Calculated properties

With optB86b-vdW, we obtain for Ru2MnGe (Fm-3m) a unit-cell volume (Z = 4) of 212.2 Å³ and a volume per atom of 13.26 Å³.
Calculations on the sodium phosphide NaP3 (R-3m) with GGA-PBEsol yield a unit-cell volume (hexagonal axes) of 365.2 Å³ and a number of formula units Z of 3.
With r²SCAN, we obtain for Ba2ZrTiO6 (Fm-3m) a unit-cell volume of 549.5 Å³ and a number of atoms in the cell of 40.
With SCAN, we obtain for the barium indium tin hydride BaInSnH (P3m1) a unit-cell volume of 106.4 Å³, a number of formula units Z of 1 and a volume per atom of 26.61 Å³.
Calculations on Ti3CO2 (Fddd) with r²SCAN yield a unit-cell volume of 953.3 Å³ and a number of formula units Z of 16.
With r²SCAN, we obtain for La4Ni3PdZn2 (Cm) a unit-cell volume (20 atoms) of 420.2 Å³.
With rVV10, we obtain for orthorhombic CuGeO3 (remark: not the ground state) a unit-cell volume of 123.4 Å³, a number of atoms in the cell of 10 and a volume per atom of 12.34 Å³.
With GGA-PBEsol, we obtain for SrAuAl6 (P4/mmm) a unit-cell volume (Z = 1) of 161.1 Å³.